{"compound": "Er₅C₂Br₉", "space_group": "P2₁/c", "method": "r2SCAN+rVV10", "unit cell volume (Z = 4) [Å³]": 1743}
{"compound": "Mo₅Ge₃", "space_group": "P6₃/mcm", "method": "revTPSS", "cell volume (16 atoms) [Å³]": 240.3, "volume per atom [Å³]": 15.02}
{"compound": "zinc-blende indium monoantimonide", "method": "SevenNet-l3i5 (machine-learned potential)", "volume of the conventional unit cell [Å³]": 293.4, "number of formula units Z": 4}
{"compound": "InGaN₂", "space_group": "R3m", "method": "PBE+D3", "volume of the unit cell (hexagonal axes) [Å³]": 165.5, "number of formula units Z": 3}
{"compound": "LiGaSe2", "space_group": "Pna21", "method": "r2SCAN0", "cell volume (Z = 4) [Å³]": 370.2}
{"compound": "Ni3TeO6", "space_group": "R3", "method": "r2SCAN+U", "unit cell volume (hexagonal axes, Z = 3) [Å³]": 312.9}
{"compound": "KAs₂", "space_group": "C2/m", "method": "DFT-PBEsol", "unit cell volume [Å³]": 342.1, "number of formula units Z": 4, "volume per atom [Å³]": 28.51}
{"compound": "KAlMo2O8", "space_group": "P-3m1", "method": "DFT-PBEsol", "cell volume (Z = 1) [Å³]": 188.5}
{"compound": "CaZn₂P₂", "space_group": "P-3m1", "method": "PBE+D3", "volume of the unit cell [Å³]": 94.04, "number of atoms in the cell": 5}
{"compound": "ScCoRhSi2", "space_group": "I-4m2", "method": "DFT-r2SCAN", "conventional cell volume (Z = 2) [Å³]": 144.5}
{"compound": "CuIn", "space_group": "I4/m", "method": "SevenNet-0 (machine-learned potential)", "remark": "doubtful: it relaxed to a cell whose proportions differ from the given one's by over 8%", "conventional cell volume [Å³]": 307.5, "number of formula units Z": 8, "volume per atom [Å³]": 19.22}
{"compound": "NbRu₂RhAl₂", "space_group": "P4mm", "method": "DFT-PBEsol", "cell volume V [Å³]": 84.10, "number of formula units Z": 1}
{"compound": "AuSi₂P₃", "space_group": "Imm2", "method": "HSEsol", "cell volume [Å³]": 224.6, "number of formula units Z": 2, "volume per atom [Å³]": 18.72}
{"compound": "TiTaSi₄", "space_group": "P2₁/m", "method": "DFT-r2SCAN", "cell volume [Å³]": 174.5, "number of atoms in the cell": 12}
{"compound": "Li2BaAsP", "space_group": "Fmm2", "method": "DFT-HSE06", "cell volume V [Å³]": 415.2, "number of atoms in the cell": 20}
{"compound": "CaAu2Cd5", "space_group": "Immm", "method": "DFT-r2SCAN", "cell volume V (Z = 2) [Å³]": 357.8, "volume per atom [Å³]": 22.36}
{"compound": "MgZnSb4", "space_group": "P21/c", "method": "r2SCAN+rVV10", "cell volume V [Å³]": 786.2, "number of formula units Z": 4}
{"compound": "MgTi₂Ir₃", "space_group": "P4/mmm", "method": "DFT-PBEsol", "conventional cell volume [Å³]": 88.66, "number of formula units Z": 1}
{"compound": "BaMnCu₂", "space_group": "P4/mmm", "method": "DFT-PBE", "conventional cell volume (4 atoms) [Å³]": 81.36, "volume per atom [Å³]": 20.34}
{"compound": "MgCd₂Zn₂O₅", "space_group": "C2/m", "method": "MACE-MPA-0 (machine-learned potential)", "unit-cell volume [Å³]": 230.3, "number of formula units Z": 2, "volume per atom [Å³]": 11.51}
{"compound": "Cs₂Cd₃SnAs₄", "space_group": "Cm", "method": "r2SCAN+rVV10", "cell volume V [Å³]": 606.8, "number of atoms in the cell": 20}
{"compound": "LaNi₂Ge₂", "space_group": "C2/c", "method": "DFT-r2SCAN", "volume of the conventional unit cell [Å³]": 355.2, "number of formula units Z": 4}
{"compound": "Zr₄WC₅", "space_group": "R-3m", "method": "DFT-r2SCAN", "cell volume (hexagonal axes, 30 atoms) [Å³]": 372.6}
{"compound": "infinite-layer YNiO₂", "method": "DFT-PBEsol", "volume of the unit cell [Å³]": 44.68, "number of formula units Z": 1}
{"compound": "ZrTiN₂", "space_group": "Pmmn", "method": "PET-OMat-S (machine-learned potential)", "cell volume [Å³]": 87.58, "number of formula units Z": 2}
{"compound": "Li₂Mg₃PuO₆", "space_group": "C2/m", "method": "DFT-r2SCAN", "unit-cell volume [Å³]": 246.5, "number of formula units Z": 2}
{"compound": "Sr₃MgGe₂", "space_group": "Pn-3m", "method": "PET-OMAD-S (machine-learned potential)", "unit cell volume (Z = 2) [Å³]": 396.0, "volume per atom [Å³]": 33.00}
{"compound": "K₃Ta₂TcO₈F", "space_group": "Cmmm", "method": "DFT-r2SCAN", "unit cell volume (Z = 2) [Å³]": 380.4}
{"compound": "PdAl₂", "space_group": "Fm-3m", "method": "DFT-PBEsol", "conventional cell volume [Å³]": 204.2, "number of atoms in the cell": 12}
{"compound": "UReO₆", "space_group": "P2₁/m", "method": "r2SCAN+rVV10", "volume of the conventional unit cell [Å³]": 241.3, "number of atoms in the cell": 16}
{"compound": "HfSn₂", "space_group": "P6₂22", "method": "PET-OMat-S (machine-learned potential)", "conventional cell volume [Å³]": 205.4, "number of atoms in the cell": 9}
{"compound": "ScZrTc", "space_group": "P4/mmm", "method": "r2SCAN+rVV10", "volume of the unit cell [Å³]": 117.5, "number of formula units Z": 2}